Compound  Symmetry  Case  Method  Transition level above valence band (0/-1) [eV]  Transition level below conduction band (0/-1) [eV]
Cu2ZnSiTe2S2  C2  N on Te's site  r2SCAN with HSE06 band edges  0.08  1.70